Simulation summary

- cubic intermetallic HfFeIrAl in F-43m: r²SCAN conventional cell volume (Z = 4) 232.2 Å³, volume per atom 14.51 Å³
- monoclinic Ba3Pt3AlZn2In3 in Cm: r2SCAN+SOC cell volume 639.3 Å³, number of formula units Z 2